Compound  Functional  Result
film of TbMg(111) on Ti2AlC(0001)  r2SCAN+rVV10  interface separation energy 2.84 J/m2; minimum distance across the interface d_min 2.87 Å; contact potential difference Φ(TbMg) − Φ(Ti2AlC) -1.56 eV
P63mc CdSe(11-20) on F-43m BeS(110)  r2SCAN+rVV10  interface separation energy 0.20 J/m2; minimum distance across the interface d_min 2.45 Å; dipole potential step across the interface -0.39 eV
film of ZrS3(001) on SrTiO3(100)  r2SCAN+rVV10  interface separation energy 0.416 J/m2; minimum distance across the interface d_min 3.09 Å
F-43m ZnTe(110) on F-43m GaP(110)  r2SCAN+rVV10  interface separation energy 0.50 J/m2; minimum distance across the interface d_min 2.34 Å; dipole potential step across the interface -0.15 eV
interface between W(110) and Mo2N(100)  r2SCAN+rVV10  work of interfacial separation per unit area 4.57 J/m2; interfacial work of adhesion (bounded above by 2γ of the metal) 4.57 J/m2; wetting angle θ 80.2 deg; interfacial spacing d 2.27 Å
film of Pd13Te3(100) on NbO(100)  r2SCAN+rVV10  interface separation energy 3.69 J/m2; minimum distance across the interface d_min 2.42 Å; contact potential difference Φ(Pd13Te3) − Φ(NbO) 1.65 eV
film of Sr3GeO(100) on BaTe2(112)  r2SCAN+rVV10  interface separation energy 1.17 J/m2; minimum distance across the interface d_min 2.80 Å; dipole potential step across the interface -1.26 eV
film of CdO(100) on SnO2(100), fit 3  r2SCAN+rVV10  interface separation energy 1.26 J/m2; minimum distance across the interface d_min 2.10 Å; dipole potential step across the interface -2.09 eV